DFT results

1. Zr2Zn16In (R3m, no. 160): DFT-r2SCAN CIELAB lightness L* 79, CIE 1976 a* coordinate 4, CIELAB b* -4, CIE 1976 a,b chroma 5
2. VRh3Zn2 (P4/mmm): DFT-r2SCAN CIELAB lightness L* 81, CIE 1976 a* coordinate -3, CIELAB b* 1, CIE 1976 a,b chroma 3
3. BaPdIn (P213, no. 198): DFT-r2SCAN CIELAB lightness L* 77, CIE 1976 a* coordinate 1, CIELAB b* 9, CIE 1976 a,b chroma 9
4. BaRhIrB2 (I-4m2): DFT-r2SCAN CIELAB lightness L* 67, CIE 1976 a* coordinate -3, CIELAB b* 0.00, CIE 1976 a,b chroma 3
5. MnFeZn2 (Cmmm, no. 65): DFT-r2SCAN CIELAB lightness L* 78, CIE 1976 a* coordinate 1, CIELAB b* 6, CIE 1976 a,b chroma 6
6. SrCu2Ag (R3m, no. 160): DFT-r2SCAN CIELAB lightness L* 81, CIE 1976 a* coordinate 3, CIELAB b* 6, CIE 1976 a,b chroma 7
7. Ni3Cu (Pmmm): DFT-r2SCAN CIELAB lightness L* 84, CIE 1976 a* coordinate 2, CIELAB b* 1, CIE 1976 a,b chroma 3
8. Ni4Au2Sn7 (C2/m): DFT-r2SCAN CIELAB lightness L* 82, CIE 1976 a* coordinate -1, CIELAB b* 2, CIE 1976 a,b chroma 2
9. Sc3Pd (Immm, no. 71): DFT-r2SCAN CIELAB lightness L* 77, CIE 1976 a* coordinate -1, CIELAB b* 7, CIE 1976 a,b chroma 7
10. ScMgNiRu (F-43m, no. 216): DFT-r2SCAN CIELAB lightness L* 76, CIE 1976 a* coordinate 5, CIELAB b* 8, CIE 1976 a,b chroma 9
11. CaAu2Si (Cmcm, no. 63): DFT-r2SCAN CIELAB lightness L* 75, CIE 1976 a* coordinate 2, CIELAB b* -4, CIE 1976 a,b chroma 5
12. Nb2MoSn (P42/mmc): DFT-r2SCAN CIELAB lightness L* 80, CIE 1976 a* coordinate 0.00, CIELAB b* -2, CIE 1976 a,b chroma 2
13. Y2NiSi3 (Fmmm): DFT-r2SCAN CIELAB lightness L* 73, CIE 1976 a* coordinate 4, CIELAB b* 3, CIE 1976 a,b chroma 5
14. Eu3Ga2P4 (C2/c): DFT-r2SCAN CIELAB lightness L* 64, CIE 1976 a* coordinate -1, CIELAB b* -5, CIE 1976 a,b chroma 5
15. CaLa3Pt3 (R-3, no. 148): DFT-r2SCAN CIELAB lightness L* 67, CIE 1976 a* coordinate 15, CIELAB b* 3, CIE 1976 a,b chroma 15